Computed values

[r2SCAN] Ag12Zn3In in P4/mmm: states at the Fermi level = 0.27 per eV per atom
[r2SCAN+rVV10] Rb3TlCl6 in P21/c: band centre from the valence band top (filled shells, Cl 3p) = -0.91 eV
[Boltzmann equation in PET-MAD, on a structure that the potential relaxed and DFT didn't] Cs3TlSb2 in Ibam, temperature: 300: share of the lattice thermal conductivity that is tunnelling between modes at 300 K by the Boltzmann equation in a learned potential = 22.00 %, share of the heat-carrying phonons' scattering that is by four-phonon collisions at 300 K by the Boltzmann equation in a learned potential = 20.0 %, free path beyond which half of the heat is carried at 300 K by the Boltzmann equation in a learned potential = 7.6 nm, lattice thermal conductivity along a at 300 K by the Boltzmann equation in a learned potential = 0.29 W/(m K), lattice thermal conductivity along b at 300 K by the Boltzmann equation in a learned potential = 0.23 W/(m K), lattice thermal conductivity along c at 300 K by the Boltzmann equation in a learned potential = 0.39 W/(m K)
[r2SCAN] SrAg3Ga3 in R-3m: field gradient Vzz (Ga) = -2.59 ×10²¹ V/m², field gradient's asymmetry (Ga) = 0.82, quadrupole coupling size (Ga) = 10.7 MHz, highest NQR line (Ga) = 5.92 MHz
[r2SCAN] layered perovskite strontium orthotitanate (remark: the highest polar mode's): TO phonon at Γ = 545 cm⁻¹
[HSE06] 4H-silicon carbide in P63mc, nearest-neighbor Sc_Si–V_Si pair (remark: Sc_Si–v_Si(-1) can rearrange into a lower defect; Sc_Si–v_Si(-2) can rearrange into a lower defect; Sc_Si–v_Si can rearrange into a lower defect): transition level above valence band (-1/-2) = 1.99 eV, transition level below conduction band (-1/-2) = 1.15 eV
[r2SCAN+U+rVV10] CuPt3O8 in R-3m: largest spin moment within a sphere = 0.86 μB
[LDA] PtAu3 (11-20) surface in P-6m2, 8.4-Å-thick slab (remark: doubtful): density of states within about 0.2 eV of the Fermi level = 0.429 states/eV per atom